DFT results

Compound; Space group; Method; Remark; E − E(Cmcm) [meV atom⁻¹]
NaHg; R-3m; rSCAN; doubtful: it includes the strain energy of another functional's geometry; 95.46